Simulation summary

r2SCAN with HSE06 band edges run on crystalline Ir3Rh/HfO2 interface, interfacial oxygen 4.5 nm⁻² (remark: a learned potential made the glass; doubtful) finished: Schottky barrier to the valence band = 2.315 eV
r2SCAN with HSE06 band edges run on largely disordered NiZr/Al2O3 interface (remark: a learned potential made the glass; doubtful) finished: Schottky barrier to the valence band = 4.896 eV
r2SCAN with HSE06 band edges run on largely disordered CdHf/HfO2 interface, interfacial oxygen 7 nm⁻² (remark: a learned potential made the glass; doubtful) finished: Schottky barrier to the valence band = 4.221 eV
r2SCAN with hybrid band edges run on Er0.6Al0.4O1.09N0.27 in contact with GaN (remark: a learned potential made the glass; 4f levels left out) finished: valence band discontinuity (hole barrier) = 0.166 eV
r2SCAN with HSE06 band edges run on crystalline Mo/HfSiO4 interface, interfacial oxygen 7 nm⁻² (remark: a learned potential made the glass; doubtful) finished: Schottky barrier to the valence band = 3.545 eV
r2SCAN with HSE06 band edges run on Nb3Mg on amorphous HfO2 (remark: a learned potential made the glass; doubtful) finished: Schottky barrier to the valence band = 4.478 eV
r2SCAN with HSE06 band edges run on Sb3Ca on amorphous ZrO2 (remark: a learned potential made the glass; doubtful) finished: Schottky barrier to the valence band = 4.088 eV
r2SCAN with HSE06 band edges run on CrPt/SiO2 interface (remark: a learned potential made the glass; doubtful) finished: Schottky barrier to the valence band = 4.762 eV